1. perovskite LaTmO3, oxygen monovacancy (V_{O}), multiplicity 4, Wyckoff letter c, fractional position 0.45, 0.25, 0.62: HSE06 (remark: further charges may be stable; 4f levels left out) E(+2/+1) - E_VBM 3.28 eV, E_CBM - E(+2/+1) 3.17 eV, E(+1/0) - E_VBM 4.30 eV, E_CBM - E(+1/0) 2.15 eV, E(0/-2) - E_VBM 5.69 eV, E_CBM - E(0/-2) 0.76 eV